Calculated properties

| compound | space group | case | theory | remark | result |
|---|---|---|---|---|---|
| La4NiPt3 | Pmm2 | - | DFT-r2SCAN | - | La 5d partial density of states at the Fermi level per eV per La atom 0.89; La 4f partial density of states at the Fermi level per eV per La atom 0.090; Ni 3d partial density of states at the Fermi level per eV per Ni atom 0.29; Pt 5d partial density of states at the Fermi level per eV per Pt atom 0.12 |
| Br3CsInLi | P21/m | - | r2SCAN+rVV10 | - | electron mass 3° off the a-axis 0.75 m_e; m_e*[010] 0.99 m_e; electron effective mass at 3° from the normal to the ab plane 2.4 m_e |
| SrTl(111)/Er2O2Se(0001) Schottky contact | - | - | r2SCAN+rVV10 with HSE06 band edges | this method failed a lab check: a barrier's change between two metals on one substrate; 4f levels left out | φ_Bn 0.849 eV; φ_Bp 2.13 eV |
| CdCl2 | R-3m | n-type conduction | r2SCAN with spin–orbit coupling | - | 300 K Seebeck coefficient when doped to 1e+18 carriers per cubic centimeter -371 μV/K; 300 K Seebeck coefficient when doped to 1e+19 carriers per cubic centimeter -184 μV/K; 300 K Seebeck coefficient when doped to 1e+20 carriers per cubic centimeter -54 μV/K |